{"formula": "tetragonal TlS", "sg": "I4/mcm", "xc": "r2SCAN+rVV10", "mean Bader charge (Tl) [e]": 0.77, "mean Bader charge (S) [e]": -0.77}
{"formula": "Sr3InAlO6", "sg": "R-3c", "xc": "DFT-r2SCAN", "mean Bader charge (Sr) [e]": 1.59, "mean Bader charge (In) [e]": 1.81, "mean Bader charge (Al) [e]": 2.56, "mean Bader charge (O) [e]": -1.52}
{"formula": "Bi2ZnPdO6", "sg": "R3", "xc": "DFT-r2SCAN", "mean Bader charge (Bi) [e]": 1.95, "mean Bader charge (Zn) [e]": 1.40, "mean Bader charge (Pd) [e]": 1.45, "mean Bader charge (O) [e]": -1.12}
{"formula": "LaPtAuAl5", "sg": "Imm2", "xc": "DFT-r2SCAN", "mean Bader charge (La) [e]": 1.54, "mean Bader charge (Pt) [e]": -4.28, "mean Bader charge (Au) [e]": -3.56, "mean Bader charge (Al) [e]": 1.26}
{"formula": "Sr4PdPt2", "sg": "Cm", "xc": "DFT-r2SCAN", "mean Bader charge (Sr) [e]": 1.24, "mean Bader charge (Pd) [e]": -1.52, "mean Bader charge (Pt) [e]": -1.72}
{"formula": "HfCuBi", "sg": "Pmma", "xc": "r2SCAN+rVV10", "mean Bader charge (Hf) [e]": 1.47, "mean Bader charge (Cu) [e]": -0.92, "mean Bader charge (Bi) [e]": -0.55}
{"formula": "FrRbI2", "sg": "R-3m", "xc": "r2SCAN+rVV10", "mean Bader charge (Fr) [e]": 0.82, "mean Bader charge (Rb) [e]": 0.83, "mean Bader charge (I) [e]": -0.82}
{"formula": "Ho2OSeF2", "sg": "P63/m", "xc": "DFT-r2SCAN", "mean Bader charge (Ho) [e]": 2.18, "mean Bader charge (O) [e]": -1.39, "mean Bader charge (Se) [e]": -1.32, "mean Bader charge (F) [e]": -0.82}
{"formula": "Ca2InTaO6", "sg": "C2/m", "xc": "DFT-r2SCAN", "mean Bader charge (Ca) [e]": 1.62, "mean Bader charge (In) [e]": 1.99, "mean Bader charge (Ta) [e]": 3.01, "mean Bader charge (O) [e]": -1.37}
{"formula": "Ca3Mg2Zn", "sg": "P4/mmm", "xc": "DFT-r2SCAN", "mean Bader charge (Ca) [e]": 1.22, "mean Bader charge (Mg) [e]": -1.06, "mean Bader charge (Zn) [e]": -1.56}
{"formula": "Cs2NbAtBr5", "sg": "Fmm2", "xc": "r2SCAN+rVV10", "mean Bader charge (Cs) [e]": 0.85, "mean Bader charge (Nb) [e]": 1.90, "mean Bader charge (At) [e]": -0.49, "mean Bader charge (Br) [e]": -0.62}
{"formula": "Sc3Mg3Zn2", "sg": "R3m", "xc": "DFT-r2SCAN", "mean Bader charge (Sc) [e]": 1.20, "mean Bader charge (Mg) [e]": 0.54, "mean Bader charge (Zn) [e]": -2.61}
{"formula": "LaAlS3", "sg": "P21/c", "xc": "DFT-r2SCAN", "mean Bader charge (La) [e]": 1.93, "mean Bader charge (Al) [e]": 2.35, "mean Bader charge (S) [e]": -1.43}
{"formula": "HgVBr2", "sg": "P2/c", "xc": "r2SCAN+U+rVV10", "mean Bader charge (Hg) [e]": 0.01, "mean Bader charge (V) [e]": 1.33, "mean Bader charge (Br) [e]": -0.67}
{"formula": "AgZnF3", "sg": "R-3", "xc": "DFT-r2SCAN", "mean Bader charge (Ag) [e]": 0.79, "mean Bader charge (Zn) [e]": 1.51, "mean Bader charge (F) [e]": -0.76}
{"formula": "YAg4In", "sg": "F-43m", "xc": "DFT-r2SCAN", "mean Bader charge (Y) [e]": 1.71, "mean Bader charge (Ag) [e]": -0.38, "mean Bader charge (In) [e]": -0.19}
{"formula": "Ti5CuZn2", "sg": "I4/mmm", "xc": "DFT-r2SCAN", "mean Bader charge (Ti) [e]": 0.75, "mean Bader charge (Cu) [e]": -1.75, "mean Bader charge (Zn) [e]": -0.99}
{"formula": "Sr7Zr(BO3)6", "sg": "R-3", "xc": "DFT-r2SCAN", "mean Bader charge (Sr) [e]": 1.66, "mean Bader charge (Zr) [e]": 2.70, "mean Bader charge (B) [e]": 2.39, "mean Bader charge (O) [e]": -1.59}
{"formula": "V2CrNi9", "sg": "P4/mmm", "xc": "DFT-r2SCAN", "mean Bader charge (V) [e]": 1.16, "mean Bader charge (Cr) [e]": 0.81, "mean Bader charge (Ni) [e]": -0.35}
{"formula": "AgTeSeCl", "sg": "P21/c", "xc": "r2SCAN+rVV10", "mean Bader charge (Ag) [e]": 0.41, "mean Bader charge (Te) [e]": 0.54, "mean Bader charge (Se) [e]": -0.32, "mean Bader charge (Cl) [e]": -0.62}
{"formula": "Pb2SnSe3", "sg": "Immm", "xc": "r2SCAN+rVV10", "mean Bader charge (Pb) [e]": 0.93, "mean Bader charge (Sn) [e]": 0.94, "mean Bader charge (Se) [e]": -0.93}
{"formula": "Rb3TlMn2Br9", "sg": "P-3m1", "xc": "r2SCAN+U+rVV10", "mean Bader charge (Rb) [e]": 0.89, "mean Bader charge (Tl) [e]": 0.87, "mean Bader charge (Mn) [e]": 1.36, "mean Bader charge (Br) [e]": -0.69}
{"formula": "InGa2", "sg": "I4/mmm", "xc": "DFT-r2SCAN", "mean Bader charge (In) [e]": 0.13, "mean Bader charge (Ga) [e]": -0.07}
{"formula": "SrFe2AsN", "sg": "Cmcm", "xc": "DFT-r2SCAN", "mean Bader charge (Sr) [e]": 1.42, "mean Bader charge (Fe) [e]": 0.64, "mean Bader charge (As) [e]": -1.16, "mean Bader charge (N) [e]": -1.54}
{"formula": "Y3Ni2Ru", "sg": "P4/mmm", "xc": "DFT-r2SCAN", "mean Bader charge (Y) [e]": 1.50, "mean Bader charge (Ni) [e]": -1.40, "mean Bader charge (Ru) [e]": -1.69}
{"formula": "Y3TeI7", "sg": "P3m1", "xc": "r2SCAN+rVV10", "mean Bader charge (Y) [e]": 1.94, "mean Bader charge (Te) [e]": -1.12, "mean Bader charge (I) [e]": -0.67}
{"formula": "Ni3GaAl2", "sg": "P4/mmm", "xc": "DFT-r2SCAN", "mean Bader charge (Ni) [e]": -1.35, "mean Bader charge (Ga) [e]": 0.28, "mean Bader charge (Al) [e]": 1.88}
{"formula": "CeAm2TaO6", "sg": "P21/c", "xc": "r2SCAN+U", "mean Bader charge (Ce) [e]": 2.01, "mean Bader charge (Am) [e]": 1.63, "mean Bader charge (Ta) [e]": 2.94, "mean Bader charge (O) [e]": -1.37}
{"formula": "Ag2ZnSnTe4", "sg": "I-42m", "xc": "r2SCAN+rVV10", "mean Bader charge (Ag) [e]": 0.12, "mean Bader charge (Zn) [e]": 0.59, "mean Bader charge (Sn) [e]": 0.82, "mean Bader charge (Te) [e]": -0.42}
{"formula": "NbNi6Zn5", "sg": "P2/m", "xc": "DFT-r2SCAN", "mean Bader charge (Nb) [e]": 1.13, "mean Bader charge (Ni) [e]": -0.35, "mean Bader charge (Zn) [e]": 0.19}
{"formula": "Tl2CaCeSe4", "sg": "P2/m", "xc": "r2SCAN+rVV10", "mean Bader charge (Tl) [e]": 0.56, "mean Bader charge (Ca) [e]": 1.49, "mean Bader charge (Ce) [e]": 1.83, "mean Bader charge (Se) [e]": -1.11}
{"formula": "LaPd3Ge2", "sg": "P63/mmc", "xc": "DFT-r2SCAN", "mean Bader charge (La) [e]": 1.60, "mean Bader charge (Pd) [e]": -0.47, "mean Bader charge (Ge) [e]": -0.10}